Calculated properties

1. Al4 Cd1 S1 Sb4 (R3m, No. 160), temperature: 300: Boltzmann equation in the hybrid HSE06 average lattice thermal conductivity at room temperature from the Boltzmann transport equation (HSE06) 12.29 W/mK, HSE06-BTE phonon thermal conductivity at room temperature, minimised over all directions 7.97 W/mK, κL,max/κL,min at room temperature (HSE06, BTE) 1.81, average phonon broadening relative to mode frequency at room temperature from the BTE with the HSE06 hybrid functional 0.70 %, relative weight of the Wigner coherence term in κ_lat at room temperature (BTE with the HSE06 hybrid functional) 0.58 %
2. C2 Co1 Hg1 O6 (R-3, No. 148): r2SCAN+U electron band mass 0.91 m_0